Computed values

HSE run on F6 Nb1 Sn1 (C2/m) finished: sizes of the largest moments within atomic spheres (Nb) = 0.50 μB
HSE run on Au1 Br6 K2 Mn1 (I4/m) finished: sizes of the largest moments within atomic spheres (Mn) = 4.42 μB, sizes of the largest moments within atomic spheres (Au) = 0.34 μB
HSE run on Pt1 S8 V4 (P6_3/mmc) finished: sizes of the largest moments within atomic spheres (V) = 1.32 μB
HSE run on Ag1 Ce2 O2 Se2 (P-4m2) finished: sizes of the largest moments within atomic spheres (Ce) = 0.63 μB
HSE run on Fe2 H1 K1 O12 Se4 (P2) finished: sizes of the largest moments within atomic spheres (Fe) = 4.04 μB, sizes of the largest moments within atomic spheres (O) = 0.11 μB
HSE run on F4 O2 Rh1 (P-1) finished: sizes of the largest moments within atomic spheres (O) = 0.54 μB, sizes of the largest moments within atomic spheres (Rh) = 0.49 μB, sizes of the largest moments within atomic spheres (F) = 0.15 μB
HSE run on Ag1 Cu1 O1 Te1 (P4/nmm) finished: sizes of the largest moments within atomic spheres (Cu) = 0.69 μB
HSE run on Mn(SeO3)2 (P21/c) finished: sizes of the largest moments within atomic spheres (Mn) = 2.64 μB